Computed values

Within r²SCAN+D3(BJ), C$_2$H$_6$Cl$_5$TaTe (Cmc2$_1$, No. 36) (at 1 GPa) is found to have a longest distance from H to its first shell of neighbours of 1.087 Å and a change in volume of -6.961 %.
Within HSE06+D3, C$_{26}$H$_{34}$N$_4$ (P$\bar{1}$, No. 2) (at 1 GPa) is found to have a longest distance from H to its first shell of neighbours of 1.104 Å and a change in volume of -6.184 %.